Simulation summary

Task: estimate the DFT (PBEsol) result for Sn3GeS8 in P1.
Answer: static dielectric constant 10

Q: What does r2SCAN and r2SCAN+rVV10 give for ZnInGaTeSe3 in P1?
A: The static dielectric constant is 10.

Q: What does r2SCAN meta-GGA give for PbGa2O4 in Ama2?
A: The static dielectric constant is 18.

Q: What does r2SCAN and HSE06 give for double perovskite NaLa2IrO6?
A: The static dielectric constant is 19.